Calculations on NaLiZnS2 [P3m1] (+1.5% biaxial strain in the (0001) plane) with TASK yield an electron effective mass of 0.29 m_e.
Calculations on K₂TeCl₄Br₂ [I4/mmm] with OFR2 yield an electron effective mass of 0.47 m_e.
Calculations on CsLiMoO4 [F-43m] with r2SCAN meta-GGA yield an electron effective mass of 3.00 m_e.
With r²SCAN+rVV10, we obtain for ZnAs2O4 [P21/c] an electron effective mass of 0.99 m_e.
Calculations on CaBi₂S₂O₂ [Cm] with DFT-LDA yield an electron effective mass of 0.38 m_e.
With r2SCAN meta-GGA, we obtain for Rb2ZnSe2 [Ibam] an electron effective mass of 0.25 m_e.
With r²SCAN+D3(BJ), we obtain for C₂₄H₁₄N₂O₂Se₂ [P2₁/c] (remark: doubtful: two programs disagree under rVV10) an electron effective mass of 4.36 m_e.
With GGA-PBEsol, we obtain for SrLaKSSe2 [Cmcm] an electron effective mass of 0.72 m_e.
With rVV10, we obtain for ScAs3Se6 [R3m] an electron effective mass of 0.19 m_e.
Calculations on C₁₈H₄F₄N₄S₄ [P-1] (at 2 gigapascals) with HSEsol yield an electron effective mass of 0.95 m_e.
Calculations on Y₂VO₄(AsO₄) [I-4m2] with r2SCAN meta-GGA yield an electron effective mass of 2.50 m_e.
With r²SCAN+rVV10, we obtain for K₂Cr₂UTe₆ [C2/m] an electron effective mass of 1.20 m_e.
Calculations on Cs2NaAlBrF5 [I4mm] with r2SCAN meta-GGA yield an electron effective mass of 0.50 m_e.
With r²SCAN+rVV10, we obtain for BaH₂Br₄ [Fdd2] an electron effective mass of 1.90 m_e.
Calculations on NaEuCr₂O₈ [I-4] with r2SCAN meta-GGA yield an electron effective mass of 46.00 m_e.
With HSE06 hybrid DFT, we obtain for ordered CsAuTe₀.₅Se₀.₅ [C2/m] ((2,2) superlattice) an electron effective mass of 0.40 m_e.
Calculations on CuS2C2O6F6 [P-1] with HISS (remark: doubtful) yield an electron effective mass of 9.05 m_e.
Calculations on SrMnSeO₆ [P312] with TM yield an electron effective mass of 0.82 m_e.
With r²SCAN+U+rVV10, we obtain for Ra₂MnBr₆ [P2₁/c] an electron effective mass of 3.30 m_e.
With r2SCAN meta-GGA, we obtain for Li₂PbZnO₄ [P2/m] an electron effective mass of 0.40 m_e.
With DFT-LDA, we obtain for ordered KI₀.₇₅Cl₀.₂₅ [Pm-3m] an electron effective mass of 0.33 m_e.
Calculations on C₂₀H₁₀N₄O₂ [P-1] (at 2 gigapascals) with r²SCAN+rVV10 yield an electron effective mass of 1.47 m_e.
With HSE06 hybrid DFT, we obtain for Mg2ZrSnO6 [R3] an electron effective mass of 0.46 m_e.
With r2SCAN meta-GGA, we obtain for ordered K₁.₅Na₀.₅BO₃ [P-3m1] an electron effective mass of 9.30 m_e.
With r²SCAN+rVV10, we obtain for ordered Cs₀.₅Rb₀.₅CaBi [P4mm] an electron effective mass of 0.20 m_e.
With HSE06 hybrid DFT, we obtain for Cd3Zn5S6Se2 [P3m1] an electron effective mass of 0.18 m_e.
Calculations on ordered Mg₂SI₁.₅Br₀.₅ [Cm] (lattice fixed to that of Mg₄Se₂I₃Br) with PBEsol+D3 (remark: doubtful) yield an electron effective mass of 0.42 m_e.
With r2SCAN meta-GGA, we obtain for CaMg₆ZnO₈ [P4/mmm] an electron effective mass of 0.37 m_e.
Calculations on LiGaBr₄ [P2₁/c] with r²SCAN+rVV10 yield an electron effective mass of 0.61 m_e.
With GGA-PBEsol, we obtain for PbCd₂SeTe₂ [P3m1] (at 2 gigapascals) (remark: doubtful) an electron effective mass of 0.60 m_e.
With r²SCAN+rVV10, we obtain for ordered CaI₁.₅Cl₀.₅ [C2/m] an electron effective mass of 0.81 m_e.
With r2SCAN meta-GGA, we obtain for Ce₂Hf₂O₅S₂ [I4/mmm] an electron effective mass of 0.89 m_e.